CdGaBrCl4 (space group C2/m) | r2SCAN+rVV10 | energy above hull: 94 meV/atom | cohesive energy: 2.82 eV/atom | density: 2.83 g/cm³